Simulation summary

r²SCAN predicts that Sn2 Zr1 in Fddd has a cell volume of 547.2 Å³ and a number of formula units Z of 8.

r²SCAN gives Al1 As4 Ga2 In1 in C2 a unit cell volume of 385.4 Å³, a number of formula units Z of 2 and a volume per atom of 24.09 Å³.

vdW-DF-cx predicts that WMoS8 in P1 has a volume of the conventional unit cell (20 atoms) of 456.4 Å³.

r²SCAN predicts that Al2 Ge1 Mg1 N4 in I$\bar{4}$2m has a unit cell volume of 176.6 Å³ and a number of formula units Z of 2.

MEAM (force field) gives Cr4 Fe1 in C2/m a conventional cell volume of 119.1 Å³ and a number of formula units Z of 2.

GGA-PBEsol predicts that Cl6 Sr1 Ti1 in R$\bar{3}$m has a unit cell volume (hexagonal axes) of 820.8 Å³, a number of atoms in the cell of 24 and a volume per atom of 34.20 Å³.

GGA-PBE predicts that alpha-quartz GeO$_{2}$ in P3$_{2}$21 has a unit cell volume of 129.1 Å³, a number of formula units Z of 3 and a volume per atom of 14.34 Å³.

r²SCAN gives Sc9Sb3N8 in P-3m1 a cell volume V (Z = 1) of 283.8 Å³.